Simulation summary

Task: estimate the r2SCAN meta-GGA result for Hf2O (Pnnm).
Answer: unit cell volume (6 atoms) 91.44 Å³ and volume per atom 15.24 Å³

Task: estimate the r2SCAN meta-GGA result for LiAlSi$_{3}$O$_{8}$ (C2).
Answer: unit-cell volume 351.5 Å³, number of formula units Z 2 and volume per atom 13.52 Å³